Computed values

HSE06 hybrid DFT predicts that KCuZnF₆ (space group Imma, orthorhombic) has a calculated band gap Eg of 2.7 eV.

HISS predicts that Ta₅Ru (space group Cmmm, orthorhombic) has a calculated band gap Eg of 0.0 eV.